formula, space group, system, theory, result, expt.
La4SiO8, Pnma, -, r²SCAN, high-frequency edge of the phonon DOS 904 cm^-1; maximum longitudinal phonon frequency at the Gamma point 904 cm^-1; average phonon wavenumber 329 cm^-1; Debye temperature ΘD based on the mean phonon frequency ⟨ω⟩ 632 K; largest gap in the vibrational density of states (VDOS) 236 cm^-1; zero-point energy (ZPE) 61.3 meV atom⁻¹, -
VP4O12, P21, -, r²SCAN+U, energy above hull (E_hull) 20 meV atom⁻¹; density ρ 2.47 g cm⁻³, -
Al4InAu3Ca2, P-4m2, -, r²SCAN, "absorption cross section per particle volume (C_abs/V) for a small sphere immersed in water, 400 to 700 nm 22 μm²/μm³; absorption cross section per particle volume (C_abs/V) for a small sphere immersed in water, 700 to 1350 nm 5.7 μm²/μm³", -
MnNaRb2O4, P21/m, -, r²SCAN+U, average partial charge on rubidium by Bader partitioning 0.86 e; average partial charge on sodium by Bader partitioning 0.88 e; average partial charge on manganese by Bader partitioning 1.93 e; average partial charge on oxygen by Bader partitioning -1.13 e, -
bct Si, I4/mmm, -, r²SCAN, a-axis lattice constant 6.649 Å; c-axis length 3.841 Å; density ρ 2.197 g cm⁻³; average nearest-neighbour interatomic distance 2.342 Å, "Si (Fd-3m): density 2328 kg/m³ (300 K, n-type)"
Ge2ON2, Cmc21, -, r²SCAN, average partial charge on germanium by Bader partitioning 2.28 e; average partial charge on oxygen by Bader partitioning -1.29 e; average partial charge on nitrogen by Bader partitioning -1.63 e, -
zinc-blende BAs, -, -, rev-vdW-DF2, formation enthalpy -0.04 eV atom⁻¹, -
LaI3, Cmcm, at 300 K, r²SCAN+rVV10, κL along a in a single 100 nm grain 1.6 W/mK; grain-interior phonon thermal conductivity parallel to b at 100 nm grain size 0.32 W/mK; κL ∥ c (within one 100 nm grain) 1.4 W/mK, -
Ga7Pt4Ca3, C2/m, -, r²SCAN, Pt 5d orbital occupancy per atom 9.1; occupied Pt 5d band center relative to the Fermi level -3.61 eV; Ga 4s orbital occupancy per atom 1.2; occupied Ga 4s band center relative to the Fermi level -6.58 eV; Ga 4p orbital occupancy per atom 2.3; occupied Ga 4p band center relative to the Fermi level -3.48 eV, -
Co3MnO8, P63mc, -, r²SCAN + SOC, orbital moment per Co atom (M ∥ c) 0.017 μ_B; orbital moment per Mn atom (M ∥ c) -0.013 μ_B; Co orbital magnetic moment (spin quantization axis along a) 0.040 μ_B; Mn orbital magnetic moment (spin quantization axis along a) -0.015 μ_B, -
In3SbTe2, P-3m1, -, HISS, calculated E_gap 0.00 eV, -
ordered Mg0.5Cd0.5Se, P-4m2, -0.75% biaxial strain in the (100) plane, GGA-PBEsol, atomic volume 26.9 Å3/atom, -